Calculated properties

We ran r2SCAN meta-GGA on LiBiMo2O8 (I-4) and found that its field gradient Vzz (Li) is -0.029 ×10²¹ V/m², its field gradient's asymmetry (Li) is 0.00, its quadrupole coupling size (Li) is 0.028 MHz, its highest NQR line (Li) is 0.014 MHz, its field gradient Vzz (Bi) is -1.95 ×10²¹ V/m² and its field gradient's asymmetry (Bi) is 0.00.
When Sc3Fe (Immm) is calculated with r2SCAN meta-GGA, the field gradient Vzz (Fe) is 2.55 ×10²¹ V/m² and the field gradient's asymmetry (Fe) is 0.95.
When V5Mn4Co (P4/mmm) is calculated with r2SCAN meta-GGA, the field gradient Vzz (Co) is 0.43 ×10²¹ V/m², the field gradient's asymmetry (Co) is 0.00, the quadrupole coupling size (Co) is 4.40 MHz and the highest NQR line (Co) is 0.942 MHz.
We ran r2SCAN meta-GGA on WNi14Zn (P4/mmm) and found that its field gradient Vzz (W) is -4.86 ×10²¹ V/m², its field gradient's asymmetry (W) is 0.00, its field gradient Vzz (Zn) is -0.17 ×10²¹ V/m², its field gradient's asymmetry (Zn) is 0.00, its quadrupole coupling size (Zn) is 0.493 MHz and its highest NQR line (Zn) is 0.148 MHz.
We ran r2SCAN meta-GGA on TiMoAs (P-62m) and found that its field gradient Vzz (Ti) is -3.60 ×10²¹ V/m², its field gradient's asymmetry (Ti) is 0.75, its quadrupole coupling size (Ti) is 21.5 MHz, its highest NQR line (Ti) is 4.33 MHz, its field gradient Vzz (Mo) is 3.47 ×10²¹ V/m² and its field gradient's asymmetry (Mo) is 0.21.
When Cs5NbS4Br2 (Amm2) is calculated with r2SCAN+rVV10, the field gradient Vzz (Nb) is 1.32 ×10²¹ V/m², the field gradient's asymmetry (Nb) is 0.39, the quadrupole coupling size (Nb) is 10.2 MHz, the highest NQR line (Nb) is 1.68 MHz, the field gradient Vzz (Br) is -3.86 ×10²¹ V/m² and the field gradient's asymmetry (Br) is 0.34.
We ran r2SCAN meta-GGA on Cu3Ag (Cmcm) and found that its field gradient Vzz (Ag) is 1.25 ×10²¹ V/m² and its field gradient's asymmetry (Ag) is 0.69.
We ran r2SCAN meta-GGA on BaTiP2S8 (P-3) and found that its field gradient Vzz (Ba) is 2.80 ×10²¹ V/m², its field gradient's asymmetry (Ba) is 0.00, its quadrupole coupling size (Ba) is 16.0 MHz, its highest NQR line (Ba) is 8.00 MHz, its field gradient Vzz (Ti) is 0.26 ×10²¹ V/m² and its field gradient's asymmetry (Ti) is 0.00.